r²SCAN predicts that orthorhombic TiNbPtAl [Pmmm, orthorhombic] has a ΔE$_{hull}$ of 95 meV/atom, an E$_{coh}$ per atom of 5.78 eV/atom, an electronic density of states at the Fermi level N(E$_F$) of 0.64 per eV per atom, a band value of the electronic specific heat coefficient of 6.00 mJ/(mol K²), a density of 9.49 g/cm3 and a spin-orbit-corrected formation energy per atom of -0.686 eV/atom.